Calculated properties

Q: What does r²SCAN give for Ca$_{2}$MgPd$_{4}$Sn$_{3}$ in #115?
A: The energy above hull is 62 meV/atom, the cohesive energy is 3.92 eV/atom, the states at Fermi level is 0.50 per eV per atom, the unenhanced Sommerfeld coefficient is 11.7 mJ/(mol K²), the density is 6.72 g/cm³ and the formation energy with spin-orbit coupling is -0.707 eV/atom.

Q: What does PBEsol+DMFT give for TaTiNb4Ge4 in P4/m (+0.75% biaxial strain in the (110) plane)?
A: The electronic heat capacity coefficient γ is 15.11 mJ/(mol K²).

Task: estimate the r²SCAN result for YPd$_{2}$ZnGa$_{2}$ in #164.
Answer: energy above hull 57 meV/atom, cohesive energy 3.96 eV/atom, states at Fermi level 0.39 per eV per atom, unenhanced Sommerfeld coefficient 5.46 mJ/(mol K²) and density 7.97 g/cm³

Q: What does r²SCAN give for Hf$_{2}$FeCoIr$_{2}$Al$_{2}$ in #115?
A: The energy above hull is 30 meV/atom, the cohesive energy is 6.23 eV/atom, the states at Fermi level is 0.13 per eV per atom, the unenhanced Sommerfeld coefficient is 2.48 mJ/(mol K²), the density is 12.88 g/cm³ and the formation energy with spin-orbit coupling is -0.791 eV/atom.

Q: What does PBEsol give for CaZrN$_{2}$ in #166?
A: The lowest optical phonon at the zone centre (negative if imaginary) is 145.8 cm⁻¹, the mean linear thermal expansion coefficient at 300 K is 8.682 10⁻⁶/K, the thermal expansion coefficient across the c axis at 300 K is 8.616 10⁻⁶/K, the thermal expansion coefficient along the c axis at 300 K is 8.814 10⁻⁶/K, the mean Grüneisen parameter at 300 K is 1.803 and the heat capacity at constant pressure at 300 K is 80.40 J/(mol K).

Task: estimate the PBEsol+DMFT result for MgRhCuZn in #47.
Answer: electronic heat capacity coefficient γ 2.348 mJ/(mol K²)

Q: What does r2SCAN+U give for MgMnB$_{2}$O$_{5}$ in #2?
A: The vibrational entropy (50 K) is 5.4 J/(mol K), the vibrational entropy (100 K) is 27.0 J/(mol K), the vibrational entropy (200 K) is 81.0 J/(mol K), the vibrational entropy (298 K) is 130.5 J/(mol K), the vibrational entropy (600 K) is 247.5 J/(mol K) and the vibrational entropy (1000 K) is 349.2 J/(mol K).

Task: estimate the r²SCAN result for MnCu5 in Cmmm.
Answer: energy above hull 25 meV/atom, cohesive energy 3.79 eV/atom, states at Fermi level 0.34 per eV per atom, unenhanced Sommerfeld coefficient 4.80 mJ/(mol K²) and density 8.58 g/cm³

Task: estimate the r2SCAN+rVV10 result for rhombohedral bismuth(III) iodide (BiI3).
Answer: isochoric heat capacity (50 K) 69.2 J/(mol K), isochoric heat capacity (100 K) 89.6 J/(mol K), isochoric heat capacity (200 K) 97.2 J/(mol K), isochoric heat capacity (298 K) 98.4 J/(mol K), isochoric heat capacity (600 K) 99.6 J/(mol K) and isochoric heat capacity (1000 K) 99.6 J/(mol K)
In the lab, it shows a heat capacity of 105.6 J/(mol K) (298 K).

Task: estimate the PBEsol+DMFT result for SrNiGa$_{3}$ in #107.
Answer: electronic heat capacity coefficient γ 6.535 mJ/(mol K²)

Q: What does r²SCAN give for Pr$_{6}$Fe$_{13}$Au in #140?
A: The energy above hull is 38 meV/atom, the states at Fermi level is 0.84 per eV per atom, the unenhanced Sommerfeld coefficient is 39.8 mJ/(mol K²), the density is 7.70 g/cm³ and the net moment without 4f moments is 0.00 μB per formula unit.

Task: estimate the r2SCAN+rVV10 result for La6Bi3SbAs2 in C2/m.
Answer: energy above hull 23 meV/atom, cohesive energy 4.99 eV/atom, states at Fermi level 0.08 per eV per atom, unenhanced Sommerfeld coefficient 2.2 mJ/(mol K²), density 7.12 g/cm³ and formation energy with spin-orbit coupling -1.494 eV/atom

Task: estimate the r2SCAN+rVV10 result for CdInPSe in #160.
Answer: isochoric heat capacity (50 K) 36.8 J/(mol K), isochoric heat capacity (100 K) 64.0 J/(mol K), isochoric heat capacity (200 K) 86.4 J/(mol K), isochoric heat capacity (298 K) 93.2 J/(mol K), isochoric heat capacity (600 K) 98.0 J/(mol K) and isochoric heat capacity (1000 K) 99.2 J/(mol K)

Task: estimate the PBEsol+DMFT result for La$_{3}$Fe$_{6}$SiGe$_{2}$ in #12.
Answer: electronic heat capacity coefficient γ 272.9 mJ/(mol K²)

Q: What does PBEsol+DMFT give for NiAg$_{6}$ in #139?
A: The electronic heat capacity coefficient γ is 9.849 mJ/(mol K²).

Q: What does PBEsol+DMFT give for Co$_{2}$Ir$_{2}$CuRu$_{2}$ in #6?
A: The electronic heat capacity coefficient γ is 57.876 mJ/(mol K²).

Q: What does r²SCAN give for HfPtSi in #62?
A: The energy above hull is 0.0 meV/atom, the cohesive energy is 6.73 eV/atom, the states at Fermi level is 0.07 per eV per atom, the unenhanced Sommerfeld coefficient is 0.48 mJ/(mol K²), the density is 13.9 g/cm³ and the formation energy with spin-orbit coupling is -1.153 eV/atom.

Q: What does a learned potential, harmonic, on a structure that the potential relaxed and DFT didn't give for GdSn22SbO48 in Cmm2?
A: The ratio of the lowest phonon gap's upper edge to its lower (1 if there is no gap) by a learned potential is 1.19, the zero-point energy by a learned potential is 73.4 meV per atom and the vibrational entropy at 298 K by a learned potential is 1253 J/(mol K).

Task: estimate the PBEsol+DMFT result for vanadium digermanide (VGe$_{2}$) in #180 ((0001) biaxial strain, ε = -2%).
Answer: electronic heat capacity coefficient γ 8.253 mJ/(mol K²)

Q: What does r²SCAN give for Ba$_{2}$LaIrO$_{6}$ in #225?
A: The energy above hull is 0.0 meV/atom, the cohesive energy is 5.75 eV/atom, the states at Fermi level is 0.33 per eV per atom, the unenhanced Sommerfeld coefficient is 7.7 mJ/(mol K²), the density is 7.37 g/cm³ and the formation energy with spin-orbit coupling is -2.546 eV/atom.

Task: estimate the r²SCAN result for LaRhPtAl$_{2}$ in #129.
Answer: energy above hull 21 meV/atom, cohesive energy 5.57 eV/atom, states at Fermi level 0.49 per eV per atom, unenhanced Sommerfeld coefficient 5.80 mJ/(mol K²), density 8.53 g/cm³ and formation energy with spin-orbit coupling -1.116 eV/atom

Q: What does PBEsol+DMFT give for a (010) slab of CrMoAs$_{2}$ in #26 (film 12.5 angstroms in thickness)?
A: The electronic heat capacity coefficient γ is 13.664 mJ/(mol K²).

Task: estimate the r²SCAN result for PrPtSb in P63mc (remark: 4f levels left out).
Answer: energy above hull 11 meV/atom, states at Fermi level 0.26 per eV per atom, unenhanced Sommerfeld coefficient 1.80 mJ/(mol K²), density 10.2 g/cm³ and formation energy with spin-orbit coupling -1.239 eV/atom

Q: What does r²SCAN give for YSc$_{3}$Zn$_{2}$ in #26?
A: The energy above hull is 24 meV/atom, the cohesive energy is 3.46 eV/atom, the states at Fermi level is 0.44 per eV per atom, the unenhanced Sommerfeld coefficient is 6.24 mJ/(mol K²) and the density is 4.47 g/cm³.